Simulation summary

Task: estimate the PBEsol with the coupling to phonons result for NaBa (Pm-3m).
Answer: electronic heat capacity coefficient γel 8.61 mJ/(mol K²)

Q: What does PBEsol with the coupling to phonons give for La2Ir2I (R-3m)?
A: The electronic heat capacity coefficient γel is 9.05 mJ/(mol K²).

Q: What does PBEsol with the coupling to phonons give for A15 Nb3Te?
A: The electronic heat capacity coefficient γel is 8.02 mJ/(mol K²).

Task: estimate the PBEsol with the coupling to phonons result for LaTc2Ga2B (P4/mmm).
Answer: electronic heat capacity coefficient γel 11.27 mJ/(mol K²)

Task: estimate the PBEsol with the coupling to phonons result for BaLaSi4 (I-4m2).
Answer: electronic heat capacity coefficient γel 10.19 mJ/(mol K²)

Task: estimate the PBEsol with the coupling to phonons result for MgRh2Tl (Fm-3m).
Answer: electronic heat capacity coefficient γel 3.91 mJ/(mol K²)

Q: What does PBEsol with the coupling to phonons give for Ac2Cu (P-3m1)?
A: The electronic heat capacity coefficient γel is 16.94 mJ/(mol K²).

Q: What does PBEsol with the coupling to phonons give for NaAgIn4Sn (P4/mmm)?
A: The electronic heat capacity coefficient γel is 11.61 mJ/(mol K²).

Q: What does PBEsol with the coupling to phonons give for Ba2Au (R-3m)?
A: The electronic heat capacity coefficient γel is 8.89 mJ/(mol K²).

Q: What does PBEsol with the coupling to phonons give for PtCu2Be3 (R3m)?
A: The electronic heat capacity coefficient γel is 6.89 mJ/(mol K²).

Task: estimate the PBEsol with the coupling to phonons result for Nb4Hg (I4/mmm).
Answer: electronic heat capacity coefficient γel 27.98 mJ/(mol K²)

Q: What does PBEsol with the coupling to phonons give for BiPtTe (P213)?
A: The electronic heat capacity coefficient γel is 5.09 mJ/(mol K²).